Cs₂Se₃ (Cmc2₁, #36), electron carriers | HSE06 + SOC | max. power factor/τ (T = 300 K) 5.7 ×10¹⁰ W/(m K² s) | max. power factor/τ (T = 600 K) 15 ×10¹⁰ W/(m K² s) | max. power factor/τ (T = 900 K) 24 ×10¹⁰ W/(m K² s)
trigonal ZrS₂(0001) deposited on tetragonal BaO₂(001) | r2SCAN+rVV10 with HSE06 band edges | VBO (ZrS₂ relative to BaO₂) -0.540 eV | CBO (ZrS₂ relative to BaO₂) -2.73 eV